{"compound": "LaCoPb", "space_group": "P4/nmm, No. 129", "method": "r2SCAN meta-GGA", "remark": "doubtful", "lowest zone-center optical phonon frequency (negative if imaginary) [cm-1]": 63.86}
{"compound": "MgTiPtZn", "space_group": "F-43m, No. 216", "method": "PET-OMat-S (machine-learned potential)", "lowest zone-center optical phonon frequency (negative if imaginary) [cm-1]": 97.57}
{"compound": "BeMg2Zn2Te5", "space_group": "R3m", "method": "r2SCAN meta-GGA", "lowest zone-center optical phonon frequency (negative if imaginary) [cm-1]": 27.99, "mean electronic dielectric constant ε∞": 6.404, "orientationally averaged refractive index in the long-wavelength limit": 2.531}
{"compound": "LaZn3Si", "space_group": "I4mm", "method": "HSE06 hybrid DFT", "lowest zone-center optical phonon frequency (negative if imaginary) [cm-1]": 97.48}
{"compound": "ordered GeS0.2Se0.6Te0.2", "space_group": "R3m, No. 160", "system": "-0.5% equibiaxial strain in (0001)", "method": "r2SCAN meta-GGA", "lowest zone-center optical phonon frequency (negative if imaginary) [cm-1]": 34.68}
{"compound": "Mn2CoZn", "space_group": "P4mm, No. 99", "system": "+1.5% biaxial (100) strain at constant perpendicular cell length", "method": "r2SCAN meta-GGA", "lowest zone-center optical phonon frequency (negative if imaginary) [cm-1]": 149.6}
{"compound": "InGaPAs", "space_group": "Pmm2", "method": "PET-OMAD-S (machine-learned potential)", "lowest zone-center optical phonon frequency (negative if imaginary) [cm-1]": 44.42}
{"compound": "LiInRuH6", "space_group": "P312", "method": "SevenNet-0+D3(BJ) (machine-learned potential)", "lowest zone-center optical phonon frequency (negative if imaginary) [cm-1]": -109.0}
{"compound": "CsScH2P2O8", "space_group": "P2_1/c, No. 14", "system": "uniaxial strain ε = +1.5% along [100]", "method": "r2SCAN meta-GGA", "lowest zone-center optical phonon frequency (negative if imaginary) [cm-1]": 36.39, "mean electronic dielectric constant ε∞": 2.715, "orientationally averaged refractive index in the long-wavelength limit": 1.648}
{"compound": "TiS3", "space_group": "Cmcm", "system": "+1.5% biaxial strain in the (010) plane", "method": "GFN1-xTB (tight binding)", "remark": "doubtful: it relaxed to a cell whose proportions differ from the given one's by over 8%", "lowest zone-center optical phonon frequency (negative if imaginary) [cm-1]": 99.90}
{"compound": "AuF2", "space_group": "Cmce", "system": "+1% uniaxial strain along [001]", "method": "r²SCAN+D3(BJ)", "lowest zone-center optical phonon frequency (negative if imaginary) [cm-1]": -115.4}
{"compound": "V6C5", "space_group": "C2/m, No. 12", "system": "in the Nb6C5 lattice", "method": "PET-OMAD-S (machine-learned potential)", "lowest zone-center optical phonon frequency (negative if imaginary) [cm-1]": 157.6}